First-principles data

La4BiSbTe2 (space group P2/m, monoclinic) by r2SCAN+rVV10 => bulk elastic modulus 58 GPa
B0.625Al0.375N (space group P63/mmc, hexagonal), substitutionally disordered alloy by hybrid DFT (HSE06) (remark: The cell didn't keep the structure that is given, since its atoms lie 0.38 Å (rms) from their sites, so its values are those of a distorted form) => theoretical band gap including spin-orbit coupling 4.41 eV
Sc4AuAsTe2 (space group P2/m) by DFT (r2SCAN) => C_abs/V of a small sphere in water (400–700 nm) 13 μm²/μm³, C_abs/V of a small sphere in water (700–1350 nm) 11 μm²/μm³
rubidium lanthanum tungstate (space group C2/m, monoclinic), hole self-trapping by DFT (r2SCAN) => energy gain of the trapped state over the delocalized state 0.74 eV, height of the level above the top of the valence band 1.94 eV, strain energy of the distorted lattice 1.20 eV